Computed values

compound	symmetry	system	functional	computed minimum vertical band gap [eV]
SrPbTi2SnO8	Cm, No. 8	at the lattice parameters of SrCaTi2SnO8	HSE06	3.309
NaAuF4	I4/mcm, No. 140	-	HSE06	4.451